Computed values

Task: estimate the r²SCAN result for C1 Mg6 Si1 Ti2 in P3m1, No. 156.
Answer: net magnetization 0.00 μB/atom

Task: estimate the r²SCAN result for Li2ZnO2 (lithium zinc oxide) in Fdd2, No. 43.
Answer: net magnetization 0.00 μB/atom

Q: What does r²SCAN give for BiCuS2 (bismuth copper sulfide) in P-3m1, No. 164?
A: The net magnetization is 0.00 μB/atom.

Q: What does PBE give for BaLa2PdO5 (barium lanthanum palladium oxide) in P4/mbm, No. 127?
A: The net magnetization is 0.00 μB/atom.

Task: estimate the r²SCAN result for As4 Ga1 Rb1 Si3 in Cm, No. 8.
Answer: net magnetization 0.00 μB/atom

Task: estimate the r2SCAN+D4 result for Cl1 F4 N1 O1 in I4cm, No. 108.
Answer: net magnetization 0.00 μB/atom

Q: What does rev-vdW-DF2 give for Ag2Sr3O4Br2 in I4/mmm?
A: The net magnetization is 0.00 μB/atom.

Q: What does r²SCAN give for Ca2GaSiC6 in P-6m2?
A: The net magnetization is 0.00 μB/atom.